First-principles data

Calculations on AlB3P4 (#8) ((010) biaxial strain, ε = +1.6%) with r2SCAN meta-GGA yield a distance from P to its farthest first-shell neighbor of 2.327 angstrom and an out-of-plane strain ε⊥ for the (010) orientation of -0.484 %.